{"formula": "monoclinic PbTaF7", "sg": "P2_1", "xc": "r2SCAN", "magnetic moment per formula unit [μB]": 0.00}
{"formula": "rhombohedral TlRuO3", "sg": "R-3c", "xc": "r2SCAN", "magnetic moment per formula unit [μB]": 0.00}
{"formula": "tetragonal Sr2HfRuO6", "sg": "I4/m", "xc": "HSE06", "magnetic moment per formula unit [μB]": 2.0}
{"formula": "orthorhombic YScGa", "sg": "Pnma", "xc": "r2SCAN", "magnetic moment per formula unit [μB]": 1.10}
{"formula": "orthorhombic Cs3CuSn4", "sg": "Pmmn", "xc": "HSE06", "magnetic moment per formula unit [μB]": 0.00}
{"formula": "(H3O)LiSeO4", "sg": "P1", "xc": "r2SCAN", "magnetic moment per formula unit [μB]": 0.00}
{"formula": "rhombohedral Ba24Sr7MnO32", "sg": "R3m", "xc": "r2SCAN", "remark": "the magnetic order is undecided", "magnetic moment per formula unit [μB]": 5.00}
{"formula": "cubic SrLaAlSiO6", "sg": "F-43m", "xc": "r2SCAN", "magnetic moment per formula unit [μB]": 0.00}